{"compound": "Ti₅Mn₄Au", "space_group": "P4/mmm, No. 123", "method": "r2SCAN", "μ0M [T]": 0.18, "spin polarisation P(EF) [%]": -34}
{"compound": "Ti₃Fe", "space_group": "Immm, No. 71", "method": "r2SCAN", "μ0M [T]": 0.092, "spin polarisation P(EF) [%]": 15}
{"compound": "Sc₅Te", "space_group": "P4/mmm, No. 123", "method": "r2SCAN", "μ0M [T]": 0.027, "spin polarisation P(EF) [%]": 4}
{"compound": "KCuPuS₃", "space_group": "Cmcm, No. 63", "method": "r2SCAN", "μ0M [T]": 0.33}